Simulation summary

IrNi₅ [No. 8]
functional: DFT (r2SCAN)
volume of the conventional unit cell: 135.7 Å³
number of formula units Z: 2
volume per atom: 11.31 Å³

CdB2SiO6 [R-3]
functional: MACE-MPA-0 (machine-learned potential)
volume of the conventional unit cell (hexagonal axes, Z = 3): 283.5 Å³